Calculated properties

compound; space group; theory; result
beta-PdCu; -; MEAM (force field); "conventional cell volume 25.41 Å³; number of atoms in the cell 2; volume per atom 12.70 Å³"
WTc3AlB4; Imm2; DFT (r2SCAN); "unit cell volume 185.6 Å³; number of formula units Z 2; volume per atom 10.31 Å³"
AgIn2; R-3m; DFT (r2SCAN); "conventional cell volume (hexagonal axes) 205.4 Å³; number of formula units Z 3"
Zr4GaSnC2; P-6m2; DFT (r2SCAN); "unit cell volume 140.3 Å³; number of formula units Z 1; volume per atom 17.54 Å³"
Ni5InTe; P4/mmm; MACE-MPA-0 (machine-learned potential); "unit cell volume 100.3 Å³; number of atoms in the cell 7"
Hf2Au2In; P4_2/mnm; PET-OMat-S (machine-learned potential); "volume of the unit cell 404.5 Å³; number of atoms in the cell 20; volume per atom 20.22 Å³"
tetragonal PbTiO3; P4mm; DFT (PBEsol); "cell volume 62.58 Å³; number of formula units Z 1"
La2Ni2In; P4/mbm; PET-MAD-S 1.6 (machine-learned potential); "volume of the unit cell 229.0 Å³; number of formula units Z 2; volume per atom 22.90 Å³"
LuScAlN3; Imm2; DFT-LDA; cell volume (12 atoms) 129.2 Å³
KBiF4; I4_1/amd; SevenNet-l3i5 (machine-learned potential); "volume of the conventional unit cell 400.7 Å³; number of formula units Z 4"
Ag3Cu3Ga2; P-6m2; DFT (PBEsol); "unit cell volume (Z = 1) 115.1 Å³; volume per atom 14.39 Å³"
TiRh8; I4/mmm; DFT (PBEsol); unit-cell volume (18 atoms) 245.8 Å³
CaFeCuAs2; I-4m2; DFT (r2SCAN); "unit-cell volume 185.4 Å³; number of formula units Z 2; volume per atom 18.54 Å³"
Cu2CdSnS2Se2; C2; SOGGA; "cell volume 353.0 Å³; number of formula units Z 2"
SnGeBi4Te8; C2/m; GFN1-xTB (tight binding); volume of the conventional unit cell (28 atoms) 793.2 Å³
alpha-KHF2; I4/mcm; DFT-LDA; "cell volume 191.0 Å³; number of atoms in the cell 16"
ZrGa3; I4/mmm; DFT (r2SCAN); unit cell volume (Z = 2) 137.5 Å³
CuPt-ordered Ga2PAs; -; GFN1-xTB (tight binding); "cell volume (hexagonal axes) 277.8 Å³; number of formula units Z 3"
HfO2; Pbcn; DFT (PBEsol); cell volume (Z = 4) 144.3 Å³
Co6Ir; R-3m; DFT (r2SCAN); "cell volume V (hexagonal axes) 972.7 Å³; number of atoms in the cell 84"
Li2Ni19Si6O32; R3m; DFT (r2SCAN); cell volume (hexagonal axes, 177 atoms) 1627 Å³
GaSe; C2/m; r2SCAN+rVV10; "conventional cell volume 592.1 Å³; number of formula units Z 12"
ScInGa2Al4O12; P1; MACE-MPA-0 (machine-learned potential); "cell volume (Z = 1) 220.3 Å³; volume per atom 11.02 Å³"
rhombohedral BiI3; R-3; r2SCAN+rVV10; "cell volume V (hexagonal axes) 1030 Å³; number of formula units Z 6"